Computed values

## Ti2IrPt (space group P4/mmm)
r²SCAN results
σ$_{abs}$/V for a small spherical nanoparticle in water at λ = 400–700 nm: 11 μm²/μm³
σ$_{abs}$/V for a small spherical nanoparticle in water at λ = 700–1350 nm: 4.5 μm²/μm³

## CaGa2Al (space group Cmcm)
r²SCAN results
σ$_{abs}$/V for a small spherical nanoparticle in water at λ = 400–700 nm: 9.8 μm²/μm³
σ$_{abs}$/V for a small spherical nanoparticle in water at λ = 700–1350 nm: 4.3 μm²/μm³

## SrLa$_{2}$MgCo (space group P4/mmm)
r²SCAN results
σ$_{abs}$/V for a small spherical nanoparticle in water at λ = 400–700 nm: 23 μm²/μm³
σ$_{abs}$/V for a small spherical nanoparticle in water at λ = 700–1350 nm: 5.9 μm²/μm³

## Ag$_{2}$As$_{2}$Se$_{5}$ (space group C2/m)
r2SCAN+rVV10 results
σ$_{abs}$/V for a small spherical nanoparticle in water at λ = 400–700 nm: 15 μm²/μm³
σ$_{abs}$/V for a small spherical nanoparticle in water at λ = 700–1350 nm: 6.9 μm²/μm³

## Ti2PdN (space group Cmcm)
r²SCAN results
σ$_{abs}$/V for a small spherical nanoparticle in water at λ = 400–700 nm: 14 μm²/μm³
σ$_{abs}$/V for a small spherical nanoparticle in water at λ = 700–1350 nm: 4.4 μm²/μm³

## In (space group I4$_{1}$/acd)
r²SCAN results
σ$_{abs}$/V for a small spherical nanoparticle in water at λ = 400–700 nm: 4.9 μm²/μm³
σ$_{abs}$/V for a small spherical nanoparticle in water at λ = 700–1350 nm: 1.1 μm²/μm³

## V12CoSi3 (space group Pmmm)
r²SCAN results
σ$_{abs}$/V for a small spherical nanoparticle in water at λ = 400–700 nm: 11 μm²/μm³
σ$_{abs}$/V for a small spherical nanoparticle in water at λ = 700–1350 nm: 3.0 μm²/μm³

## TaRhPd (space group I4mm)
r²SCAN results
σ$_{abs}$/V for a small spherical nanoparticle in water at λ = 400–700 nm: 6.2 μm²/μm³
σ$_{abs}$/V for a small spherical nanoparticle in water at λ = 700–1350 nm: 5.0 μm²/μm³

## Zn$_{3}$GaAl (space group C2/m)
r²SCAN results
σ$_{abs}$/V for a small spherical nanoparticle in water at λ = 400–700 nm: 4.8 μm²/μm³
σ$_{abs}$/V for a small spherical nanoparticle in water at λ = 700–1350 nm: 1.5 μm²/μm³

## Y$_{2}$Cu$_{3}$InGa$_{4}$ (space group P-4m2)
r²SCAN results
σ$_{abs}$/V for a small spherical nanoparticle in water at λ = 400–700 nm: 17 μm²/μm³
σ$_{abs}$/V for a small spherical nanoparticle in water at λ = 700–1350 nm: 6.9 μm²/μm³

## BaZn$_{2}$Ga$_{6}$ (space group P4/mmm)
r²SCAN results
σ$_{abs}$/V for a small spherical nanoparticle in water at λ = 400–700 nm: 7.0 μm²/μm³
σ$_{abs}$/V for a small spherical nanoparticle in water at λ = 700–1350 nm: 1.9 μm²/μm³

## La5Y2In (space group Fmm2)
r²SCAN results
σ$_{abs}$/V for a small spherical nanoparticle in water at λ = 400–700 nm: 17 μm²/μm³
σ$_{abs}$/V for a small spherical nanoparticle in water at λ = 700–1350 nm: 3.9 μm²/μm³

## Y2AsSe (space group P4/mmm)
r²SCAN results
σ$_{abs}$/V for a small spherical nanoparticle in water at λ = 400–700 nm: 11 μm²/μm³
σ$_{abs}$/V for a small spherical nanoparticle in water at λ = 700–1350 nm: 25 μm²/μm³

## Mg$_{2}$NiSn$_{2}$ (space group I4$_{1}$/amd)
r²SCAN results
σ$_{abs}$/V for a small spherical nanoparticle in water at λ = 400–700 nm: 19 μm²/μm³
σ$_{abs}$/V for a small spherical nanoparticle in water at λ = 700–1350 nm: 3.5 μm²/μm³

## ZrZnGa (space group Pnma)
r²SCAN results
σ$_{abs}$/V for a small spherical nanoparticle in water at λ = 400–700 nm: 12 μm²/μm³
σ$_{abs}$/V for a small spherical nanoparticle in water at λ = 700–1350 nm: 5.4 μm²/μm³

## Pd$_{6}$Al$_{5}$ (space group Immm)
r²SCAN results
σ$_{abs}$/V for a small spherical nanoparticle in water at λ = 400–700 nm: 32 μm²/μm³
σ$_{abs}$/V for a small spherical nanoparticle in water at λ = 700–1350 nm: 3.6 μm²/μm³

## BaAu$_{2}$GaGe (space group P4/nmm)
r²SCAN results
σ$_{abs}$/V for a small spherical nanoparticle in water at λ = 400–700 nm: 22 μm²/μm³
σ$_{abs}$/V for a small spherical nanoparticle in water at λ = 700–1350 nm: 4.3 μm²/μm³

## LiCa$_{2}$Pd$_{3}$ (space group R-3m)
r²SCAN results
σ$_{abs}$/V for a small spherical nanoparticle in water at λ = 400–700 nm: 21 μm²/μm³
σ$_{abs}$/V for a small spherical nanoparticle in water at λ = 700–1350 nm: 8.8 μm²/μm³

## HfTi$_{4}$Rh$_{5}$ (space group P4/mmm)
r²SCAN results
σ$_{abs}$/V for a small spherical nanoparticle in water at λ = 400–700 nm: 12 μm²/μm³
σ$_{abs}$/V for a small spherical nanoparticle in water at λ = 700–1350 nm: 6.6 μm²/μm³

## La$_{2}$Cu$_{3}$InAl$_{4}$ (space group P-4m2)
r²SCAN results
σ$_{abs}$/V for a small spherical nanoparticle in water at λ = 400–700 nm: 15 μm²/μm³
σ$_{abs}$/V for a small spherical nanoparticle in water at λ = 700–1350 nm: 7.0 μm²/μm³

## Ca$_{2}$CuAl$_{2}$ (space group Immm)
r²SCAN results
σ$_{abs}$/V for a small spherical nanoparticle in water at λ = 400–700 nm: 22 μm²/μm³
σ$_{abs}$/V for a small spherical nanoparticle in water at λ = 700–1350 nm: 4.4 μm²/μm³

## V$_{4}$Mn$_{3}$Rh (space group P4/mmm)
r²SCAN results
σ$_{abs}$/V for a small spherical nanoparticle in water at λ = 400–700 nm: 13 μm²/μm³
σ$_{abs}$/V for a small spherical nanoparticle in water at λ = 700–1350 nm: 5.0 μm²/μm³

## Cu$_{2}$Au$_{2}$Sn (space group P4/mbm)
r²SCAN results
σ$_{abs}$/V for a small spherical nanoparticle in water at λ = 400–700 nm: 16 μm²/μm³
σ$_{abs}$/V for a small spherical nanoparticle in water at λ = 700–1350 nm: 2.2 μm²/μm³

## ScZrRhCu (space group F-43m)
r²SCAN results
σ$_{abs}$/V for a small spherical nanoparticle in water at λ = 400–700 nm: 20 μm²/μm³
σ$_{abs}$/V for a small spherical nanoparticle in water at λ = 700–1350 nm: 7.4 μm²/μm³

## SrMgPdCu (space group R3m)
r²SCAN results
σ$_{abs}$/V for a small spherical nanoparticle in water at λ = 400–700 nm: 34 μm²/μm³
σ$_{abs}$/V for a small spherical nanoparticle in water at λ = 700–1350 nm: 6.6 μm²/μm³

## Ca$_{2}$Cu$_{3}$ (space group Immm)
r²SCAN results
σ$_{abs}$/V for a small spherical nanoparticle in water at λ = 400–700 nm: 30 μm²/μm³
σ$_{abs}$/V for a small spherical nanoparticle in water at λ = 700–1350 nm: 6.1 μm²/μm³

## Zr$_{3}$PtAl$_{3}$Si$_{2}$ (space group P-62m)
r²SCAN results
σ$_{abs}$/V for a small spherical nanoparticle in water at λ = 400–700 nm: 12 μm²/μm³
σ$_{abs}$/V for a small spherical nanoparticle in water at λ = 700–1350 nm: 4.6 μm²/μm³

## Ni$_{2}$PdSi$_{2}$ (space group C2/m)
r²SCAN results
σ$_{abs}$/V for a small spherical nanoparticle in water at λ = 400–700 nm: 16 μm²/μm³
σ$_{abs}$/V for a small spherical nanoparticle in water at λ = 700–1350 nm: 5.6 μm²/μm³

## CaLa$_{2}$PdPt$_{2}$Sn$_{3}$ (space group Amm2)
r²SCAN results
σ$_{abs}$/V for a small spherical nanoparticle in water at λ = 400–700 nm: 16 μm²/μm³
σ$_{abs}$/V for a small spherical nanoparticle in water at λ = 700–1350 nm: 4.2 μm²/μm³

## Nb$_{5}$Ga (space group Cmmm)
r²SCAN results
σ$_{abs}$/V for a small spherical nanoparticle in water at λ = 400–700 nm: 12 μm²/μm³
σ$_{abs}$/V for a small spherical nanoparticle in water at λ = 700–1350 nm: 3.6 μm²/μm³

## L21 Cu$_{2}$ZrAl
r²SCAN results
σ$_{abs}$/V for a small spherical nanoparticle in water at λ = 400–700 nm: 15 μm²/μm³
σ$_{abs}$/V for a small spherical nanoparticle in water at λ = 700–1350 nm: 7.4 μm²/μm³

## Ta$_{5}$VW$_{6}$ (space group Immm)
r²SCAN results
σ$_{abs}$/V for a small spherical nanoparticle in water at λ = 400–700 nm: 13 μm²/μm³
σ$_{abs}$/V for a small spherical nanoparticle in water at λ = 700–1350 nm: 4.8 μm²/μm³